Computed values

Sn<sub>5</sub>SiC<sub>2</sub> in No. 160 by PET-OMat-S (machine-learned potential) => conventional cell volume (hexagonal axes) 542.9 Å³, number of formula units Z 3
tetragonal perovskite strontium tin oxide by SevenNet-l3i5 (machine-learned potential) => conventional cell volume 275.3 Å³, number of atoms in the cell 20
WReB in No. 46 by r2SCAN meta-GGA => conventional cell volume 142.3 Å³, number of atoms in the cell 12, volume per atom 11.86 Å³
CuCoSeTe in No. 160 by PET-OMat-S (machine-learned potential) => conventional cell volume (hexagonal axes) 213.1 Å³, number of formula units Z 3, volume per atom 17.76 Å³
Ba<sub>3</sub>BiO in No. 194 by r2SCAN meta-GGA => conventional cell volume 326.0 Å³, number of atoms in the cell 10, volume per atom 32.60 Å³
Sr<sub>3</sub>CTe in No. 221 by r2SCAN+rVV10 => conventional cell volume 152.1 Å³, number of formula units Z 1
Pd<sub>3</sub>CuZn<sub>2</sub> in No. 123 by r2SCAN-L => conventional cell volume (6 atoms) 84.04 Å³
YAgP<sub>2</sub>Se<sub>6</sub> in No. 163 by r2SCAN+rVV10 => conventional cell volume (20 atoms) 509.6 Å³
CaHg3F8 in Pm-3m by DFT (PBEsol) => conventional cell volume 168.5 Å³, number of formula units Z 1
Mn<sub>3</sub>SiN<sub>4</sub> in No. 4 by r2SCAN meta-GGA => conventional cell volume (Z = 2) 167.8 Å³
Ga7P4Sb3 in R3m by PET-OMat-S (machine-learned potential) => conventional cell volume (hexagonal axes) 1035 Å³, number of formula units Z 3
Y<sub>3</sub>Si<sub>6</sub>N<sub>11</sub> in No. 100 by HSE06 hybrid DFT => conventional cell volume 474.0 Å³, number of atoms in the cell 40, volume per atom 11.85 Å³
Y<sub>2</sub>Tl<sub>5</sub>O<sub>2</sub> in No. 139 by r2SCAN+rVV10 => conventional cell volume (18 atoms) 412.4 Å³, volume per atom 22.91 Å³
Sr3TiFe2O9 in P4/mmm by DFT (PBEsol) => conventional cell volume (Z = 1) 168.1 Å³
germanium(IV) selenide in No. 15 by PBE+D3(BJ) (remark: doubtful: it relaxed to a cell whose proportions differ from the given one's by over 8%) => conventional cell volume 335.1 Å³, number of atoms in the cell 12
Cs<sub>2</sub>Hg<sub>3</sub>Se<sub>4</sub> in No. 72 by r2SCAN+rVV10 => conventional cell volume (Z = 4) 1155 Å³
ScCuSi in P-62m by DFT (PBE) => conventional cell volume (9 atoms) 141.2 Å³
In<sub>4</sub>As<sub>3</sub>S in No. 121 by r2SCAN+rVV10 => conventional cell volume 458.1 Å³, number of formula units Z 2
Gd<sub>6</sub>Pd<sub>7</sub>Au in No. 148 by PBE+U => conventional cell volume (hexagonal axes) 919.4 Å³, number of atoms in the cell 42, volume per atom 21.89 Å³
Ba2SrSeO6 in Fm-3m by DFT (PBEsol) => conventional cell volume (Z = 4) 581.0 Å³
Y<sub>2</sub>CoNiSe<sub>6</sub> in No. 148 by TM => conventional cell volume (hexagonal axes) 580.2 Å³, number of atoms in the cell 30
NbBO4 in I41/amd by r2SCAN+rVV10 => conventional cell volume (24 atoms) 211.7 Å³
CdZn2S2Te in P3m1 by Stillinger-Weber (force field) => conventional cell volume 289.5 Å³, number of formula units Z 2, volume per atom 24.12 Å³
BaOsSi in No. 129 by DFT (PBEsol) => conventional cell volume (Z = 2) 154.4 Å³